Calculated properties

orthorhombic Hf2TiCoV4Ge4 in Amm2 was studied in DFT (LDA) (remark: doubtful: it includes the strain energy of another functional's geometry), where its excess enthalpy over a mechanical mixture of I4mm HfTiV2Ge2 and I4mm HfCoV2Ge2 equals 21.48 meV per atom.